DFT results

When MoOBr (space group F-43m) is calculated with PBE (remark: not the ground state), the net magnetic moment is 2.98 μB per formula unit.
We ran r2SCAN on KNaThF6 (space group P3) and found that its net moment is 0.00 μB/formula unit.
When NiLi2SiO4 (space group Pmn21, no. 31) is calculated with r²SCAN+U, the magnetic moment is 0.00 μB per formula unit.
When Lu3MnFeSb3O14 (space group R-3m) is calculated with HSE06 (remark: not the ground state), the magnetic moment is 9.00 μB/formula unit.
We ran PBE on LiAuS (space group P42/ncm) and found that its magnetic moment is 0.00 μB per formula unit.
When Li2O (space group Cmcm, no. 63) is calculated with r2SCAN, the total spin moment is 0.00 μB/formula unit.
We ran PBEsol on Pd2Li2H (space group Cmce, no. 64) and found that its total magnetic moment per formula unit is 0.00 μB.
When Sc2Mn3Fe (space group R-3m) is calculated with r2SCAN (remark: the magnetic order is undecided), the net moment is 0.00 μB/formula unit.
When RuZrSi (space group P-62m, no. 189) is calculated with r2SCAN, the total spin moment is 0.00 μB per formula unit.
We ran r²SCAN+rVV10 on Nb3NiO8 (space group Cm) (remark: another spin order may be lower) and found that its net moment is 2.00 μB/formula unit.
When MnP-type FeP is calculated with PBE, the total spin moment is 0.00 μB per formula unit.
When Tl2CrI6 (space group Fm-3m) is calculated with r²SCAN+U+rVV10, the magnetic moment per formula unit is 0.00 μB.
When PdHo2SrO5 (space group P4/mbm, no. 127) is calculated with r2SCAN (remark: 4f moments left out), the magnetic moment is 0.00 μB/formula unit.
When PtBaRaK (space group P3m1, no. 156) is calculated with PBEsol, the net magnetic moment is 0.00 μB per formula unit.
We ran r2SCAN on Nb5Sc4C4N5 (space group I4mm, no. 107) and found that its magnetic moment is 0.00 μB per formula unit.
When NiCo3Si8 (space group Pm-3m, no. 221) is calculated with r2SCAN, the magnetic moment is 0.00 μB per formula unit.